Crystal  Symmetry  System  Theory  Remark  Result
UH₁₂C₈O₆  P1̄, no. 2  free carriers (electrons)  r2SCAN+SOC  The electrons are so heavy that they may hop rather than move in bands, which the calculation assumes  thermopower S with 1e+18 carriers/cm³ at 600 K -786 uV/K; thermopower S with 1e+19 carriers/cm³ at 600 K -588 uV/K; thermopower S with 1e+20 carriers/cm³ at 600 K -389 uV/K; thermopower S with 1e+21 carriers/cm³ at 600 K -183 uV/K
rhombohedral ScI<sub>3</sub> (scandium iodide)  R-3  p-type conduction  r2SCAN+SOC  -  thermopower S with 1e+18 carriers/cm³ at 600 K 636 uV/K; thermopower S with 1e+19 carriers/cm³ at 600 K 438 uV/K; thermopower S with 1e+20 carriers/cm³ at 600 K 245 uV/K; thermopower S with 1e+21 carriers/cm³ at 600 K 81 uV/K
ZnPo  F-43m  holes  r2SCAN+SOC  The undoped crystal's own electrons and holes change the coefficient by 10 μV/K or more up to 10¹⁹ per cm³ at 300 K, up to 10¹⁹ at 600 K and up to 10²⁰ at 900 K, and the second set's often at heavier doping and lower temperature too. Those values, of which some even have their sign reversed, hang on the gap, and on giving electrons and holes the same relaxation time. r2SCAN can close a real gap. HSE06 gives these bands no gap  thermopower S with 1e+18 carriers/cm³ at 600 K -45 uV/K; thermopower S with 1e+19 carriers/cm³ at 600 K 74 uV/K; thermopower S with 1e+20 carriers/cm³ at 600 K 131 uV/K
triclinic ZnSnF<sub>4</sub> (zinc tin fluoride)  P-1  p-type conduction  HSE06+SOC  -  thermopower S with 1e+18 carriers/cm³ at 600 K 687 uV/K; thermopower S with 1e+19 carriers/cm³ at 600 K 488 uV/K; thermopower S with 1e+20 carriers/cm³ at 600 K 291 uV/K; thermopower S with 1e+21 carriers/cm³ at 600 K 103 uV/K
Sr2AlO3F  P4/nmm  holes  r2SCAN+SOC  -  thermopower S with 1e+18 carriers/cm³ at 600 K 656 uV/K; thermopower S with 1e+19 carriers/cm³ at 600 K 458 uV/K; thermopower S with 1e+20 carriers/cm³ at 600 K 260 uV/K; thermopower S with 1e+21 carriers/cm³ at 600 K 77 uV/K
orthorhombic Ca<sub>2</sub>Si  Pnma  electron transport  r2SCAN+SOC  The undoped crystal's own electrons and holes change the coefficient by 10 μV/K or more up to 10¹⁸ per cm³ at 600 K and up to 10¹⁹ at 900 K, and the second set's often at heavier doping and lower temperature too. Those values hang on the gap, and on giving electrons and holes the same relaxation time. r2SCAN usually makes a gap too narrow. HSE06 gives these bands a gap of 0.71 eV  thermopower S with 1e+18 carriers/cm³ at 600 K -461 uV/K; thermopower S with 1e+19 carriers/cm³ at 600 K -299 uV/K; thermopower S with 1e+20 carriers/cm³ at 600 K -156 uV/K; thermopower S with 1e+21 carriers/cm³ at 600 K -74 uV/K
monoclinic SnHgAg<sub>2</sub>SeS<sub>3</sub>  Cm  electron transport  HSE06+SOC  -  thermopower S with 1e+18 carriers/cm³ at 600 K -321 uV/K; thermopower S with 1e+19 carriers/cm³ at 600 K -146 uV/K; thermopower S with 1e+20 carriers/cm³ at 600 K -49 uV/K
CaIrIn4  Pmma  electrons  r2SCAN+SOC  The undoped crystal's own electrons and holes change the coefficient by 10 μV/K or more up to 10²¹ per cm³ at 300 K, up to 10²¹ at 600 K and up to 10²¹ at 900 K, and the second set's often at heavier doping and lower temperature too. Those values, of which some even have their sign reversed, hang on the overlap, and on giving electrons and holes the same relaxation time. HSE06 gives these bands no gap  thermopower S with 1e+18 carriers/cm³ at 600 K 2 uV/K; thermopower S with 1e+19 carriers/cm³ at 600 K 2 uV/K; thermopower S with 1e+20 carriers/cm³ at 600 K 2 uV/K; thermopower S with 1e+21 carriers/cm³ at 600 K 5 uV/K